Compound, Symmetry, Method, Result
In2CdRh4Ti, I4/mmm, DFT-r2SCAN, volume of the conventional unit cell 254.1 Å³; number of formula units Z 2
Nb7Zr8ScC16, P-1, DFT-r2SCAN, unit-cell volume 388.8 Å³; number of atoms in the cell 32; volume per atom 12.15 Å³
ordered AlP0.5As0.5, R3m, PET-OMAD-S+D3(BJ) (machine-learned potential), cell volume V (hexagonal axes) 252.8 Å³; number of atoms in the cell 12
Ga2CuAsS2, I-4m2, DFT-r2SCAN, volume of the conventional unit cell 239.8 Å³; number of formula units Z 2
URhPdGaGe, P4/nmm, DFT-r2SCAN, unit cell volume (Z = 2) 181.8 Å³; volume per atom 18.18 Å³
AgH2PO4, Fdd2, DFT-r2SCAN, volume of the unit cell (Z = 8) 663.1 Å³
PdK2H8F12, P-1, r2SCAN+rVV10, unit cell volume 546.9 Å³; number of atoms in the cell 46; volume per atom 11.89 Å³
BeF2, I41/a, r2SCAN0, unit cell volume 801.6 Å³; number of formula units Z 16
TaNbS4, Cm, PBE+D3(BJ), cell volume (12 atoms) 223.6 Å³
Pd9CoHf2, P4/mmm, PET-OMat-S (machine-learned potential), cell volume V (Z = 1) 187.4 Å³; volume per atom 15.61 Å³
Zr2NiSn, P21/m, MACE-MPA-0 (machine-learned potential), unit cell volume 160.9 Å³; number of atoms in the cell 8
W3C2, P63/mcm, DFT-r2SCAN, cell volume 233.4 Å³; number of formula units Z 4
Nb2AsP, Imm2, DFT-PBE, unit cell volume 134.6 Å³; number of formula units Z 2
Sn3Li4O8, R-3m, DFT-r2SCAN, unit cell volume (hexagonal axes) 484.2 Å³; number of atoms in the cell 45
LiYRhSb, F-43m, vdW-DF, cell volume V 307.6 Å³; number of formula units Z 4; volume per atom 19.23 Å³
C6H6INO, P2_1, r2SCAN+D3(BJ), unit cell volume 342.1 Å³; number of atoms in the cell 30
Zn2Cd2Mg2SeS5, P1, DFT-HSE06, cell volume 277.9 Å³; number of formula units Z 1
SnHgRb2Se4, I-42m, DFT-HSE06, cell volume (Z = 2) 508.6 Å³; volume per atom 31.79 Å³
c-boron nitride, -, PBEsol+D3(BJ), volume of the conventional unit cell 46.83 Å³; number of formula units Z 4
C20H14O2S2, C2/c, r2SCAN+rVV10, unit-cell volume 1555 Å³; number of formula units Z 4
Sr4RhO6, R-3c, DFT-r2SCAN, volume of the unit cell (hexagonal axes) 970.9 Å³; number of atoms in the cell 66; volume per atom 14.71 Å³
Fe3Ge, Pm-3m, DFT-PBE, conventional cell volume (4 atoms) 48.12 Å³
In4P3N, Cm, GFN1-xTB (tight binding), volume of the unit cell 389.1 Å³; number of formula units Z 2; volume per atom 24.32 Å³
PbSn3Au2, Pn-3m, HISS, cell volume V (Z = 2) 308.7 Å³
ordered Rb2Se0.5Te0.5, R-3m, PET-OMat-S+D3(BJ) (machine-learned potential), volume of the conventional unit cell (hexagonal axes) 834.5 Å³; number of atoms in the cell 18; volume per atom 46.36 Å³
carbon dioxide (CO2), Fd-3m, DFT (LDA), volume of the conventional unit cell (Z = 8) 246.5 Å³
ZrHf5N6, P-6m2, DFT-r2SCAN, unit-cell volume (Z = 1) 139.2 Å³
Hf2In5, P4/mbm, DFT-r2SCAN, cell volume (Z = 2) 325.4 Å³
NaScHf2O6, I-42m, DFT-PBE, volume of the conventional unit cell 250.8 Å³; number of atoms in the cell 20
Ga3NiLa, I4mm, vdW-DF2, cell volume 212.6 Å³; number of formula units Z 2
fluorite thorium oxide, -, SCAN, unit cell volume 175.2 Å³; number of formula units Z 4; volume per atom 14.60 Å³
GaSmRbH7, I4/mmm, DFT-r2SCAN, unit cell volume (40 atoms) 666.4 Å³; volume per atom 16.66 Å³